DFT results

tetragonal Pt9CrSb2 (P4/mmm, tetragonal); r2SCAN meta-GGA; elastic constant (C11) 275 GPa; elastic constant (C12) 190 GPa; elastic constant (C13) 181 GPa; elastic constant (C33) 243 GPa; elastic constant (C44) 58.3 GPa; elastic constant (C66) 77.8 GPa
orthorhombic PtNiSi (Pnma, orthorhombic); r2SCAN meta-GGA; reflectance (450 nm) 47 %; reflectance (550 nm) 58 %; reflectance (633 nm) 64 %; reflectance (650 nm) 65 %
LaIrAs2 (Cmcm), 193Ir Mössbauer spectrum; r2SCAN meta-GGA; isomer shift against Ir metal (Ir) -0.03 mm/s
Cu2MgSnSe4 (I-42m); r2SCAN meta-GGA; volume 24 Å³/atom
tetragonal GaSr2BaO4F (I4/mcm, tetragonal), N substituting for O; r2SCAN with HSE06 band edges; transition level below conduction band (+3/+2) 5.13 eV; transition level above valence band (+2/+1) 1.45 eV; transition level below conduction band (+2/+1) 4.29 eV; transition level above valence band (+1/0) 1.51 eV; transition level below conduction band (+1/0) 4.22 eV
a-Ge5Te66Se29 (at.%); r2SCAN+rVV10 (remark: a learned potential made the glass; this method failed its lab check; its conductivities tend to be low); Allen-Feldman thermal conductivity (600 K) 0.138 W/(m K)
β-Si3N4 (P6_3/m, hexagonal), P substituting for Si adjacent to interstitial H; r2SCAN meta-GGA (remark: some electrons of P_Si–H_i(-4) may be the host's own; P_Si–H_i(-4) may not be converged); transition level above valence band (-2/-4) 4.68 eV
FeSbS (P21/c); r2SCAN meta-GGA; mean on site force constant (Fe) 259 N/m; mean on site force constant (Sb) 180 N/m; mean on site force constant (S) 209 N/m
tetragonal Cu6TlS4 (I4/mmm, tetragonal); r2SCAN meta-GGA; unscreened plasma energy of free electrons 1.87 eV; least unscreened plasma energy over polarisations 0.91 eV; lowest plasmon 19.29 eV; sunlight absorbed by an opaque piece 71 %; daylight through a 10 nm film 55 %; width of hyperbolic range 0.00 eV
monoclinic SnLiF3 (P2_1/c, monoclinic); r2SCAN+rVV10; volume 14 Å³/atom
K2InI3 (Immm); HSE06 hybrid DFT; calculated least direct gap 3.28 eV; calculated band gap with spin-orbit coupling 3.14 eV; calculated least direct gap with spin-orbit coupling 3.18 eV
NiAu3 (I4/mmm); HISS; volume 16 Å³/atom
trigonal Ti4CAs2P (P-3m1, trigonal); r2SCAN meta-GGA; plasma frequency 3.16 eV; rms Fermi velocity 3.39 ×10⁵ m/s; resistivity times mean free path 17.4 ×10⁻¹⁶ Ω m²; lowest plasma frequency 2.51 eV; highest plasma frequency 3.45 eV; resistivity times mean free path along best axis 14.9 ×10⁻¹⁶ Ω m²
triclinic Os2CoAs4P2 (P-1, triclinic); HSE06 hybrid DFT; calculated band gap 1.0 eV
orthorhombic Pb4SrSe5 (Immm, orthorhombic); MACE-MPA-0 (machine-learned potential); volume 30 Å³/atom
monoclinic InCl3 (C2/m, monoclinic), for T = 600 K; r2SCAN+rVV10; frequency below which heat is carried in 100 nm grains (50%) 40 cm-1; frequency below which heat is carried in 100 nm grains (90%) 117 cm-1
Nd2O2S (P-3m1); r2SCAN meta-GGA; bulk modulus 115 GPa
rhombohedral Ga3Co6Mn6Ge (R3m, rhombohedral); r2SCAN meta-GGA; bulk modulus 146 GPa
trigonal Pd3Sc2Mg (P-3m1, trigonal); vdW-DF3-opt1 (remark: doubtful: it includes the strain energy of another functional's geometry); formation energy -0.9 eV/atom
monoclinic Y3Te2Se2 (C2/m, monoclinic); r2SCAN+rVV10; electrons per atom (filled shells, Y 4d) 2.0; electrons per atom (filled shells, Te 5s) 1.7; band centre from the Fermi level (filled shells, Te 5s) -11.76 eV; electrons per atom (filled shells, Te 5p) 4.6; band centre from the Fermi level (filled shells, Te 5p) -3.26 eV; electrons per atom (filled shells, Se 4p) 4.7
film of W(100) (Im-3m) on Sr4P2O(001) (I4/mmm); r2SCAN+rVV10 with HSE06 band edges (remark: this method failed a lab check: a barrier's change between two metals on one substrate); electron barrier -0.0656 eV; hole barrier 1.97 eV
tetragonal PbCs2Br2At2 (I4/mmm, tetragonal), at 1.5 GPa; r2SCAN meta-GGA; lattice constant a 5.802 Å; density 5.502 g/cm³; mean distance to the nearest neighbour 3.244 Å; mean distance from the Br site to its 2 nearest neighbours 2.901 Å
hexagonal Al3PdY3Ge2 (P-62m, hexagonal); r2SCAN meta-GGA; unscreened plasma energy of free electrons 3.08 eV; least unscreened plasma energy over polarisations 2.66 eV; lowest plasmon 15.01 eV; sunlight absorbed by an opaque piece 48 %; daylight through a 10 nm film 23 %; width of hyperbolic range 0.00 eV
cubic Tm2O3; r2SCAN meta-GGA; strongest infrared line 292 cm-1; strongest infrared line's intensity 1621 km/mol; total infrared intensity 3704 km/mol; highest polar longitudinal frequency 622 cm-1